Crystal, Space group, Case, Method, Result
GeHgTe4Zn, "I-4, no. 82", "temperature: 600, bands: hse06, carriers: electrons, doping: 19", phonons at Γ and the response to a field (r²SCAN+rVV10), "static permittivity, as AMSET was given it 15.6; polar phonon's effective energy 14 meV"
Tl3PbNi2F9 (thallium lead nickel fluoride), "P-3m1, no. 164", -, r²SCAN+U, electron mass (in the ab plane) 0.88 m_e; electron mass (along c) 0.71 m_e